First-principles data

Task: estimate the r²SCAN result for Zn₄Hg₂SSe₅ in Cm.
Answer: ΔE_f -0.63 eV atom⁻¹

Q: What does PBEsol give for In₂YLaO₆ in Pmn2₁?
A: The ΔE_f is -2.58 eV atom⁻¹.